trigonal Ta₁₂HgGa₃SnC₈ [P3m1, #156] by r2SCAN meta-GGA → unit cell volume 344.5 Å³, number of formula units Z 1, volume per atom 13.78 Å³
cubic MnGa [P2₁3, #198] by DFT (PBEsol) → unit cell volume (8 atoms) 103.8 Å³
triclinic Be₄Sn₄P₄BiSb₃ [P1, #1] by r2SCAN meta-GGA → unit cell volume 382.8 Å³, number of formula units Z 1
B2 NiAl [Pm-3m] by DFT (PBE) → unit cell volume (Z = 1) 24.24 Å³
cubic VFe₂Os [F4̄3m, #216] by r2SCAN meta-GGA → unit cell volume 204.5 Å³, number of formula units Z 4
orthorhombic CsKSe₃ [Cmc2₁, #36] by r2SCAN+rVV10 → volume of the unit cell 668.6 Å³, number of atoms in the cell 20
hexagonal LaGaBi₂ [P6/mmm, #191] by r2SCAN+rVV10 → cell volume 702.5 Å³, number of formula units Z 6
beta-lead monoxide [Pbcm, #57] by r2SCAN+rVV10 → unit cell volume (Z = 4) 153.8 Å³
trigonal Ti₃CuAl₂ [P3m1, #156] by r2SCAN meta-GGA → unit cell volume 95.49 Å³, number of atoms in the cell 6, volume per atom 15.91 Å³
SrPtTeO6 [P312] by HSE06 hybrid DFT → volume of the conventional unit cell (9 atoms) 127.2 Å³
rhombohedral RbBiS₂ [R3̄m, #166] by r2SCAN meta-GGA → volume of the unit cell (hexagonal axes, 12 atoms) 346.0 Å³, volume per atom 28.83 Å³
orthorhombic BaHgS₂ [Pmc2₁, #26] by r2SCAN+rVV10 → volume of the unit cell 445.1 Å³, number of atoms in the cell 16, volume per atom 27.82 Å³
trigonal Sc₂GaF₉ [P3̄m1, #164] by PET-MAD-S 1.6 (machine-learned potential) → unit cell volume (12 atoms) 183.9 Å³
GaTiTaO6 [P42nm] by r2SCAN meta-GGA → unit cell volume 192.2 Å³, number of formula units Z 2
Pb2CdSn3S6 [C2/m] by HSEsol → conventional cell volume 578.0 Å³, number of formula units Z 2
monoclinic MgAlSiN₃ [P2₁, #4] by DFT (PBEsol) → volume of the conventional unit cell 127.1 Å³, number of atoms in the cell 12
hexagonal KLi₂Sb [P6₃/mmc, #194] by r2SCAN meta-GGA → unit cell volume 228.1 Å³, number of formula units Z 2
tetragonal Ge₂SnTiO₆ [P4/mmm, #123] by DFT (PBEsol) → conventional cell volume 121.4 Å³, number of atoms in the cell 10
monoclinic stannic chloride (SnCl₄) [P2/c, #13] by PET-OMAD-S+D3(BJ) (machine-learned potential) → unit cell volume 251.2 Å³, number of atoms in the cell 10
hexagonal tantalum(III) bromide (TaBr₃) [P6̄2m, #189] by r2SCAN+rVV10 → conventional cell volume (Z = 2) 229.4 Å³
V5S8 [C2/m] by DFT (PBEsol) → cell volume V (26 atoms) 405.4 Å³
CoNi [Pmma] by r2SCAN meta-GGA → volume of the conventional unit cell 42.52 Å³, number of atoms in the cell 4
hexagonal titanium(II) sulfide (TiS) [P6₃mc, #186] by DFT (PBEsol) → conventional cell volume 72.66 Å³, number of formula units Z 2
orthorhombic Sc₂AlN₃ [Cmc2₁, #36] by PET-OMat-S (machine-learned potential) → cell volume (Z = 4) 300.4 Å³, volume per atom 12.52 Å³
triclinic HgZnAsO₄ [P1̄, #2] by r2SCAN meta-GGA → conventional cell volume 204.1 Å³, number of atoms in the cell 14
trigonal VAuBe₄ [P3̄m1, #164] by r2SCAN meta-GGA → conventional cell volume 123.0 Å³, number of atoms in the cell 12
BaCrSe3 [P21] by r2SCAN+rVV10 → unit cell volume (Z = 4) 550.6 Å³
trigonal NbSbCl [P3m1, #156] by optB88-vdW → cell volume 68.27 Å³, number of formula units Z 1
CaW2Al4 [I4/mmm] by r2SCAN meta-GGA → cell volume (14 atoms) 241.8 Å³, volume per atom 17.27 Å³
monoclinic ZrTiN₂ [Cm, #8] by DFT (PBEsol) → volume of the conventional unit cell 256.3 Å³, number of formula units Z 6, volume per atom 10.68 Å³
K2CeAg2S4 [C2/m] by DFT (PBEsol) → conventional cell volume (18 atoms) 424.6 Å³
orthorhombic Ta₃CN₂ [Amm2, #38] by DFT-LDA → unit-cell volume (Z = 2) 135.0 Å³